formula & space group & theory & result \\
\hline
Ta₂ZrC₃ & I4/mmm & PBEsol & volume of the conventional unit cell 137.6 Å³; number of atoms in the cell 12; volume per atom 11.47 Å³ \\
BaSr2FeSn2O9 & P-3m1 & HISS & unit cell volume (15 atoms) 191.4 Å³ \\
Au6In2Bi & C2/m & PBEsol & conventional cell volume (18 atoms) 351.8 Å³ \\
Co₆PdFe₂ & C2/m & SevenNet-0 (machine-learned potential) & cell volume V (Z = 2) 207.2 Å³ \\
Mn5SiB2 & I4/mcm & r²SCAN+rVV10 & unit cell volume (32 atoms) 321.3 Å³ \\
CdZr₃C & Pm3̄m & r²SCAN+rVV10 & conventional cell volume 94.56 Å³; number of atoms in the cell 5 \\
Al₅Co₄Ir & P4/mmm & LDA & unit-cell volume 114.6 Å³; number of formula units Z 1 \\
K3B6O10Cl & R3m & PBE & cell volume V (hexagonal axes) 811.8 Å³; number of atoms in the cell 60 \\
VO2(B) & C2/m & PBE & cell volume 274.2 Å³; number of atoms in the cell 24 \\
ZnPdRhFe & F4̄3m & r2SCAN & cell volume V 217.2 Å³; number of formula units Z 4; volume per atom 13.57 Å³ \\
CuBa₂O₂Se & P4/mmm & r2SCAN & unit cell volume 120.7 Å³; number of atoms in the cell 6 \\
InSe₃ & P1 & r²SCAN+rVV10 & conventional cell volume (Z = 2) 231.2 Å³ \\